Calculated properties

compound; space group; method; result
H2HgNBr; Pmma; LDA; "conventional cell volume (10 atoms) 150.8 Å³; volume per atom 15.08 Å³"
MgCuPBr; P4/mmm; PBE; "conventional cell volume 75.48 Å³; number of atoms in the cell 4"
Si; Cmcm; MS-PBEl; conventional cell volume (4 atoms) 59.46 Å³
Hf2Ti2BiSb; I4mm; r2SCAN; "conventional cell volume 248.7 Å³; number of formula units Z 2"
Al2AsSbO8; P222; PBE+D3(BJ); "conventional cell volume 182.3 Å³; number of atoms in the cell 12"
CaGe; Cmcm; SevenNet-0 (machine-learned potential); "conventional cell volume 200.8 Å³; number of formula units Z 4"
CsCl-type AlIr; -; PET-OMAD-S (machine-learned potential); "conventional cell volume 26.71 Å³; number of atoms in the cell 2"
Ta4W5; I4/mmm; r2SCAN+D3(BJ)-ATM; conventional cell volume (Z = 2) 298.7 Å³
LiAg3Ni2O6; C2/m; r2SCAN+U; conventional cell volume (Z = 2) 260.6 Å³
β-RbCuC2; -; rSCAN; "conventional cell volume 99.55 Å³; number of formula units Z 1; volume per atom 24.89 Å³"
Hf2Si3; Pmmn; r2SCAN+rVV10; conventional cell volume (Z = 2) 163.8 Å³
BaAlZn2; Fm-3m; MACE-MPA-0 (machine-learned potential); "conventional cell volume 385.6 Å³; number of formula units Z 4"
TaNbBi2O10; Amm2; HISS; "conventional cell volume 497.3 Å³; number of atoms in the cell 28; volume per atom 17.76 Å³"
BaBr2F; C2/c; r2SCAN+rVV10; "conventional cell volume 888.3 Å³; number of formula units Z 8"
rhombohedral BaBiO3; R-3; rMS-RPBEl; conventional cell volume (hexagonal axes, Z = 6) 513.8 Å³
ZrNb2Pd3Zn6; Imm2; HSE06; "conventional cell volume (Z = 2) 373.1 Å³; volume per atom 15.55 Å³"
BaCa; Pm-3m; r2SCAN; "conventional cell volume 109.2 Å³; number of atoms in the cell 2; volume per atom 54.62 Å³"
Ca2GeO4; Fddd; PET-OMat-S (machine-learned potential); "conventional cell volume (56 atoms) 807.9 Å³; volume per atom 14.43 Å³"
SrIrAl3; Imma; r2SCAN; "conventional cell volume 428.4 Å³; number of atoms in the cell 20"
Ba3PtAu2As3; R32; r2SCAN; "conventional cell volume (hexagonal axes, 27 atoms) 733.0 Å³; volume per atom 27.15 Å³"
orthorhombic ZnSiN2; Pna21; PBE+D3(BJ)+U; conventional cell volume (16 atoms) 159.1 Å³
Zr8ZnCd3O2; P1; HSE12s; "conventional cell volume 266.1 Å³; number of formula units Z 1"
Zr2In; P63/mmc; r2SCAN+rVV10+SOC; conventional cell volume (6 atoms) 132.7 Å³
CdHg2Zn2Se5; R3m; SevenNet-0 (machine-learned potential); "conventional cell volume (hexagonal axes) 830.7 Å³; number of formula units Z 3"